Simulation summary

DFT-LDA run on TiTaC2 (No. 141) finished: near-Fermi-level density of states (DOS, window half-width ≈ 0.4 eV) = 0.286 states/eV per atom
GFN1-xTB (tight binding) run on GeBi4Te7 (No. 164), +1.5% [1-100]/[0001] shear strain finished: strain energy = 0.760 meV/atom, stress in shear = 0.617 GPa
r2SCAN meta-GGA run on Pd8In2Ga (No. 71) finished: color coordinate L* = 82, a* value = 1, CIE 1976 b* coordinate = 5, colour coordinate C* (CIELAB) = 5
r2SCAN meta-GGA run on LaHgO2Br (No. 11) finished: electron effective mass mn* (density of states) = 0.61 m₀, effective DOS Nc (T = 300 K) = 1.2e+19 cm⁻³, energy separation between the two lowest conduction bands = 0.93 eV, effective hole mass = 2.6 m₀, valence-band density-of-states effective mass = 4.0 m₀, valence band effective density of states Nv at 300 K = 2e+20 cm⁻³
r²SCAN0 run on Sr3Ga2O6 (No. 139) finished: computed bandgap = 4.02 eV
r2SCAN meta-GGA run on LaPdAu (No. 63) finished: formation energy = -0.86 eV atom⁻¹
PBEsol+DMFT run on MnCo7 (Fm-3m), at 9 GPa finished: maximum long-time d-shell magnetic moment in the paramagnetic phase = 1.852 μB, max. d-shell μ_inst = 2.629 μB, mass enhancement factor = 2.156
r2SCAN meta-GGA run on TaRu3 (No. 187) finished: mass density = 13.68 g/cm3, energy relative to competing phases = 310 meV/atom, electronic DOS g(EF) = 0.99 per eV per atom
r²SCAN+rVV10 run on non-crystalline SiC10.375N1.125 (2.609 g/cm3) (remark: a learned potential made the glass) finished: 300 K min. thermal conductivity (Cahill-Pohl) = 1.8 W/m·K, Cahill-Pohl minimum thermal conductivity at high temperature = 3.5 W/m·K, P-wave velocity VP = 12.1 km s⁻¹, transverse sound speed cT = 7.03 km s⁻¹
r²SCAN+rVV10 with HSE06 band edges run on HgCd2Te2Se (No. 36), Se vacancy defect, Δμ at the growth limit of lowest defect ΔHf finished: formation energy at the VBM for charge state +2 = 0.60 eV, formation energy at the VBM for charge state 0 = 1.25 eV, formation energy at the VBM for charge state -1 = 2.43 eV, formation energy at the VBM for charge state -2 = 3.38 eV
HSE06 hybrid DFT run on GaTa4Te6Se2 (No. 44) finished: computed bandgap = 0.59 eV
r2SCAN meta-GGA run on CrBON (No. 26) finished: K/G = 1.80, longitudinal elastic wave velocity (vl) = 8.41 km s⁻¹, shear wave velocity = 4.75 km s⁻¹, mean sound velocity vm = 5.28 km s⁻¹, Debye temperature = 775 K, amorphous limit of the lattice thermal conductivity = 2.4 W/m·K